Computed values

We ran r2SCAN on trigonal PdNaKF₆ (P312, No. 149) and found that its conduction-band density-of-states effective mass is 26 m_e, its Nc at 300 K is 3.4e+21 cm^-3, its ΔE to next CB is 0.00 eV, its hole effective mass is 15 m_e, its mdh* is 21 m_e and its Nv at 300 K is 2.4e+21 cm^-3.